Simulation summary

double perovskite Ba$_2$ScNbO$_6$ (#225), n-type carriers by HSE06 + spin-orbit coupling => Seebeck coefficient at 300 K and a carrier concentration of 1e+18 cm⁻³ -614 μV/K, Seebeck coefficient at 300 K and a carrier concentration of 1e+19 cm⁻³ -417 μV/K, Seebeck coefficient at 300 K and a carrier concentration of 1e+20 cm⁻³ -231 μV/K, Seebeck coefficient at 300 K and a carrier concentration of 1e+21 cm⁻³ -84 μV/K
CsNb(PO$_4$)$_2$ (#12), n-type carriers by r2SCAN + spin-orbit coupling => Seebeck coefficient at 300 K and a carrier concentration of 1e+18 cm⁻³ -604 μV/K, Seebeck coefficient at 300 K and a carrier concentration of 1e+19 cm⁻³ -407 μV/K, Seebeck coefficient at 300 K and a carrier concentration of 1e+20 cm⁻³ -217 μV/K, Seebeck coefficient at 300 K and a carrier concentration of 1e+21 cm⁻³ -86 μV/K